Simulation summary

trimanganese silicide (Mn3Si) [Pm-3m, cubic], on the lattice of Mn3Ge
functional: DFT-PBEsol
second-order elastic constant C12: 175.8 GPa
second-order elastic constant C44: 136.3 GPa
largest on-site spin moment: 1.659 μ_B
VRH Poisson's ratio: 0.347
longitudinal sound speed in the polycrystalline material: 6.303 km/s
transverse sound velocity vt of the polycrystalline aggregate: 3.054 km/s
observed: unstrained Mn3Si (DO3, Fm-3m): ordered moment = 0.19 μB (for Mn, A,C site)

Li2CrCl4 [C2/c]
functional: r²SCAN+U
bulk-to-shear modulus ratio: 2.35
longitudinal elastic wave velocity (vl): 4.34 km/s
transverse sound velocity: 2.26 km/s
Debye sound velocity vD: 2.53 km/s
θ_Debye: 275 K
minimal lattice thermal conductivity (k_min): 0.66 W/(m·K)